Computed values

BaIrB in Cmce by DFT-r2SCAN => vF (rms) 2.86 10⁵ m/s
Gd2ZnGeO6 in P21/c by DFT-r2SCAN => crystallographic density Dx 8.03 g/cm3, energy above the convex hull of competing phases 18 meV per atom, E_coh per atom 5.83 eV per atom
Gd2Sb in I4/mmm by DFT-r2SCAN => B0 60 GPa
LiAlTe2 in I-42d by DFT-PBEsol => Voigt–Reuss–Hill shear modulus 12.30 GPa, Young's modulus (Voigt–Reuss–Hill average) 32.45 GPa, C11 41.37 GPa, C12 20.24 GPa, C13 26.39 GPa
Al2AsSb in P-4m2 by PET-MAD-S 1.6 (machine-learned potential) => Voigt–Reuss–Hill shear modulus 33.32 GPa, Young's modulus (Voigt–Reuss–Hill average) 83.91 GPa, C11 107.9 GPa, C12 22.62 GPa, C13 43.08 GPa, C33 89.28 GPa
BaPb2F6 in Immm by HSE06, of the electrons alone, at long wavelengths => Δn 0.005, refractive index 1.649
HgZnTe2 in P-4m2 by DFT-PBEsol (remark: without LO-TO splitting) => maximum zone-center phonon frequency (no LO-TO splitting) 174 1/cm
MgMn2H4 in Fd-3m by DFT-r2SCAN => heat of formation -0.05 eV per atom
YSn3As4 in P4/mmm by DFT-r2SCAN => heat of formation -0.43 eV per atom
Zr3N in P63/mmc by DFT-r2SCAN => mean atomic volume 18.2 Å³/atom
3C-SiC in F-43m, at 15 GPa by PBEsol on HSE06 bands + SOC => directionally averaged electron mobility at 300 K 2223 cm² V⁻¹ s⁻¹, one-third of the trace of the hole mobility tensor at 300 K 150.3 cm² V⁻¹ s⁻¹ [experimental value: SiC (3C, F-43m): hole mobility 0.005 m²/(V s) (300 K, undoped); SiC (3C, F-43m) at ambient pressure: electron mobility 1000 cm²/(V s) (low field)]
CoPSe in Pmn21 by DFT-PBEsol => heat of formation -0.53 eV per atom